With r2SCAN, we obtain for K2NaPu3O12 (space group R-3m, rhombohedral) a magnetisation μ$_{0M}$ of 0.040 T.
Calculations on Li$_{2}$NiO$_{2}$ (space group #71) (at 300 K) with r2SCAN+U yield a median v$_{g}$ (heat carriers, highest-κ direction) of 4.6 km/s and a median lifetime of heat-carrying phonons along the direction of highest thermal conductivity of 7.4 ps.
Calculations on La$_{6}$MgRu$_{2}$ (space group #12) with r2SCAN yield an electric field gradient V$_{zz}$ at Mg of -0.97 ×10²¹ V/m², an EFG asymmetry parameter η at the Mg site of 0.57, a size of the Mg NMR quadrupolar coupling C$_{Q}$ of 4.65 MHz, a highest nuclear quadrupole resonance frequency of magnesium of 1.32 MHz, an electric field gradient V$_{zz}$ at Ru of 20.2 ×10²¹ V/m² and an EFG asymmetry parameter η at the Ru site of 0.05.
Calculations on a self-trapped electron in Cd3TeS2 (space group Fdd2) with r2SCAN+rVV10 (remark: no self-trapped carrier was found) yield a self-trapping energy E$_{ST}$ of 0.00 eV.
Calculations on SnS/GaSe bilayer with r2SCAN+rVV10 with HSE06 band edges (remark: this method failed a lab check: barrier for holes) yield a valence band offset E$_{v}$(GaSe) − E$_{v}$(SnS) of -1.271 eV.
With r2SCAN+U and HSE06, we obtain for ordered spinel Li$_{2}$NiGe$_{3}$O$_{8}$ an ion-clamped dielectric constant of 3.33, an ionic dielectric constant of 5.09, a RI of 1.82, an optical birefringence of 0.000, a normal-incidence reflectivity from ε$_{∞}$ of 0.085 and an α$_{e}$ of 14.3 Å³ per formula unit.
With r2SCAN, we obtain for CaNbF7 (space group P21/m) a ratio of bulk to shear moduli (K/G) of 2.46, a longitudinal sound velocity of 4.94 km/s, a shear sound velocity of 2.54 km/s, an average sound velocity of 2.84 km/s, a Debye temperature of 369 K and a lower limit of lattice thermal conductivity of 1.1 W/mK.
With PBEsol, we obtain for ordered Pb$_{2}$CdSe$_{1.5}$S$_{1.5}$ (space group #47) (1 + 1 superlattice) a Voigt–Reuss–Hill shear modulus of 25.50 GPa, a Hill Young's modulus E$_{H}$ of 67.12 GPa, a ν$_{H}$ of 0.316, a longitudinal sound speed in the polycrystalline material of 3.521 km/s, a S-wave velocity of the polycrystalline material of 1.825 km/s and an elastic Debye temperature θ$_{D}$ of 207.8 K.
Calculations on GdSnAl$_{3}$ (space group #107) with SevenNet-l3i5 (machine-learned potential) yield a cell volume per atom of 22 Å^3/atom.
Calculations on the a-TiZrO$_{4}$/Si interface with r2SCAN (remark: a learned potential made the glass; this method failed its lab check) yield a gate insulator density ρ$_{ins}$ of 4.289 g cm⁻³ and an optical permittivity of the dielectric of 4.565.
With r2SCAN+SOC, we obtain for K$_{2}$ZnGeO$_{4}$ (space group #29) a spin splitting of the valence band of 0.00 meV and a CB spin splitting of 0.00 meV.
With HSE06+SOC, we obtain for holes in BiInSeS2 (space group P21/m) a thermopower at 900 K for a doping level of 1e+18 cm⁻³ of 770 μV K⁻¹, a thermopower at 900 K for a doping level of 1e+19 cm⁻³ of 583 μV K⁻¹, a thermopower at 900 K for a doping level of 1e+20 cm⁻³ of 385 μV K⁻¹ and a thermopower at 900 K for a doping level of 1e+21 cm⁻³ of 188 μV K⁻¹.
Calculations on Hf5Si4 (space group P63/mcm) with HSE06 yield a density of electronic states g(E) within roughly 0.4 eV on either side of the Fermi level of 0.332 states/eV per atom.
With r2SCAN+rVV10 with HSE06 band edges, we obtain for the stannite Ag$_{2}$ZnSnS$_{4}$(001)/tetragonal WO$_{3}$(001) heterojunction a valence band offset E$_{v}$(Ag$_{2}$ZnSnS$_{4}$) − E$_{v}$(WO$_{3}$) of 1.71 eV and a conduction band offset E$_{c}$(Ag$_{2}$ZnSnS$_{4}$) − E$_{c}$(WO$_{3}$) of 1.38 eV.
Calculations on InZrS2 (space group R3m) with r2SCAN yield a shortest Zr–S distance of 2.57 Å and a shortest In–S distance of 3.31 Å.
With r2SCAN+rVV10 with HSE06 band edges, we obtain for the tetragonal BaMoO$_{4}$(101)/hexagonal CdSe(10$\bar{1}$0) heterojunction a valence band offset E$_{v}$(BaMoO$_{4}$) − E$_{v}$(CdSe) of -2.22 eV and a conduction band offset E$_{c}$(BaMoO$_{4}$) − E$_{c}$(CdSe) of 1.85 eV.
Calculations on monoclinic CeTaO$_{4}$ (space group #14) with r2SCAN+U yield an energy offset ΔE to the next same-spin valence band of 0.00 eV and an energy separation between the spin-up and spin-down valence-band maxima of 2.91 eV.
With r2SCAN, we obtain for Sr$_{2}$Cu(PO$_{4}$)$_{2}$ (space group #12) a √⟨u²⟩ per Cartesian component for Sr at 0 K of 0.041 Å, a √⟨u²⟩ per Cartesian component for Cu at 0 K of 0.041 Å, a √⟨u²⟩ per Cartesian component for P at 0 K of 0.041 Å and a √⟨u²⟩ per Cartesian component for O at 0 K of 0.060 Å.
Calculations on the vacancy–F complex (V$_\text{N}$–F$_\text{O}$) in sinoite (Si$_{2}$N$_{2}$O) with PBE0 (remark: F_O–v_N can rearrange into a lower defect; v_N(0) can rearrange into a lower defect; v_N can rearrange into a lower defect) yield a binding energy E$_{b}$ for (F$_\text{O}$-V$_\text{N}$)$^{-}$ from F$_\text{O}^{-}$ + V$_\text{N}^{0}$ (isolated defects minus complex) of 1.35 eV.
Calculations on Cl migration by the interstitial mechanism in In2O3 (bixbyite, charge +1) with CCSD(T) embedded in RPA+ (remark: this method missed its lab check) yield an E$_{m}$ (3D) of 1.51 eV.
With r2SCAN, we obtain for HfTiCSe (space group #160) an absorption cross section per unit volume of a small sphere in water from 400 to 700 nm of 13 μm²/μm³ and an absorption cross section per unit volume of a small sphere in water from 700 to 1350 nm of 5.9 μm²/μm³.
With r2SCAN+rVV10, we obtain for Cs$_{2}$NaAlBi$_{2}$ (space group #72) an electric field gradient V$_{zz}$ at Cs of -3.95 ×10²¹ V/m², an EFG asymmetry parameter η at the Cs site of 0.01, a size of the Cs NMR quadrupolar coupling C$_{Q}$ of 0.328 MHz, a highest nuclear quadrupole resonance frequency of cesium of 0.070 MHz, an electric field gradient V$_{zz}$ at Na of 0.91 ×10²¹ V/m² and an EFG asymmetry parameter η at the Na site of 0.08.
Calculations on NbSi3C3Sn (space group Pm) with PBEsol yield an E$_{form}$ of 0.4 eV per atom.
Calculations on an Ag substitutional on Cd in LiMg$_{2}$CdAlS$_{5}$ (space group #5) with the study of a defect (r2SCAN+rVV10, against HSE06's band edges, with one trapped carrier's self-interaction removed) yield a defect formation enthalpy at mid-gap E$_{F}$ under the growth conditions most favourable to the defect of 0.38 eV.